| Formula | Symmetry | Theory | Remark | Conventional cell volume [Å³] | Number of formula units Z |
|---|---|---|---|---|---|
| CuHg(SeO3)2 | P21/c, No. 14 | AM05 | it relaxed far from the starting structure | 747.2 | 4 |